First-principles data

Ca₂Ag₆Zn [P3̄m1] by PBEsol → near-Fermi-level density of states (DOS, window half-width ≈ 0.4 eV) 0.376 states/eV per atom
chalcopyrite CuGaS₂ [I4̄2d] by PBE+D3 → polycrystalline shear modulus G 36.4 GPa, polycrystalline elastic modulus E 95.6 GPa, isotropic transverse contraction ratio 0.311, C11 114 GPa, C12 69.2 GPa, C13 70.0 GPa